Computed values

r²SCAN predicts that YTa3N6 (space group P21/m) has an energy of formation of -1.38 eV/atom. r²SCAN gives CoPt2Cu (space group R3m) a lattice constant a of 2.680 Å, a lattice constant c of 26.29 Å, a density of 15.62 g/cm³, a mean distance to the nearest neighbour of 2.583 Å and a shortest distance between two atoms of 2.530 Å. r²SCAN+rVV10 predicts that NH4AlBr4 (space group I41/a) has a hole mass (in the ab plane) of 4.1 m_e and a hole mass (along c) of 7.8 m_e. HSE06 predicts that SnNa2TeO6 (space group P-31c, #163) has an electronic permittivity of 2.98, a refractive index of 1.73, a birefringence of 0.193, a reflectance below the gap of 0.071 and an electronic polarisability of 12.5 Å³ per formula unit. rVV10 predicts that Al2Ga2Te3S3 (space group Cm, #8) has a lowest optical phonon at the zone centre (negative if imaginary) of 30.36 cm⁻¹. LDA predicts that a (10-11) slab of CoIr2Ti4 (space group R-3m, #166) (film thickness 10.9 Å) has a density of states within about 0.2 eV of the Fermi level of 1.238 states/eV per atom and a largest spin moment on one atom of 0.001 μB. r²SCAN+rVV10 predicts that AuSbTe (space group P21/c, #14) has a bulk modulus of 32 GPa. PBEsol predicts that AgRb3Br2 (space group I4/mmm, #139) has an elastic Debye temperature of 120.9 K. r²SCAN+rVV10 gives In5Te3 (space group Cmcm, #63) an absorption of a small sphere in water (400 to 700 nm) of 9.4 μm²/μm³ and an absorption of a small sphere in water (700 to 1350 nm) of 2.9 μm²/μm³. r²SCAN predicts that Y2OS2 (space group P21/c) has a vibrational free energy (50 K) of 44 meV/atom, a vibrational free energy (100 K) of 42 meV/atom, a vibrational free energy (200 K) of 29 meV/atom, a vibrational free energy (298 K) of 7 meV/atom, a vibrational free energy (600 K) of -103 meV/atom and a vibrational free energy (1000 K) of -306 meV/atom. r²SCAN predicts that TiAcO3 (space group Pm-3m, #221) has a net moment of 0.00 μB/atom. HISS predicts that SnZn2AuSr (space group I4mm, #107) has a theoretical band gap of 0.00 eV. HSE06 predicts that PaPb2Cl8 (space group C2/m, #12) has a theoretical band gap of 2.95 eV. SCAN+rVV10 gives MgHgSe2 (space group C2/c) a volume of 25.4 Å³/atom. r²SCAN gives VLiO2F2 (space group P21/c, #14) a mean electron mass of 4.10 m_e. BEEF-vdW predicts that Ti2FeSi2 (space group P4/mbm, #127) ((100) biaxial strain, ε = +1%) has a density of states within about 0.2 eV of the Fermi level of 0.574 states/eV per atom, a spin polarisation near the Fermi level of -6.09 % and a largest spin moment on one atom of 1.032 μB.